First-principles data

When PbSe2 (lead diselenide) (space group P-3m1) is calculated with HSE06+D3, the density is 8.26 g/cm³ and the energy above competing phases is 316 meV/atom.
When the R-3m RbTmO2(0001)/P6_3/mmc SrAgP(10-12) interface is calculated with r²SCAN+rVV10, the work of separation is 0.24 J/m², the shortest distance across is 3.57 Å and the interface dipole is -1.49 eV.
We ran HSE06 with spin-orbit coupling where it matters, at 300 K on α-gallium germanium telluride (carriers: both) and found that its density-of-states mass of the electrons in HSE06 is 0.78 mₑ and its density-of-states mass of the holes in HSE06 is 0.27 mₑ.
We ran r2SCAN meta-GGA on GdTa3O9 (gadolinium tantalum oxide) (space group C2/m) (at 600 K) and found that its lattice thermal conductivity is 2.8 W/(m K), its isotopically pure lattice thermal conductivity is 2.8 W/(m K), its lattice thermal conductivity in 100 nm grains is 2.5 W/(m K), its lattice thermal diffusivity is 0.87 mm²/s, its isochoric heat capacity is 3.25 MJ/(m³ K) and its heat capacity weighted anharmonic linewidth percent of frequency is 5.7.
We ran r²SCAN+rVV10 on CuGa2PS2 (space group I-4m2) and found that its formation energy is -0.63 eV/atom.
When Bi2FeTiO6 (space group P21/c) is calculated with r²SCAN+U shifted to the HSE06 gap, the refractive index at 589 nm (perpendicular to the ab plane) is 2.69, the refractive index at 589 nm (along b) is 2.72 and the refractive index at 589 nm (along a) is 2.77.
When the Ru-Pt compound RuPt (space group P4/nmm) is calculated with r2SCAN meta-GGA, the bulk modulus is 298 GPa.
We ran r2SCAN meta-GGA on Y3Co2Si7 (yttrium cobalt silicide) (space group Cmmm) and found that its nearest neighbours (Co–Si) is 2.21 Å and its nearest neighbours (Y–Si) is 2.84 Å.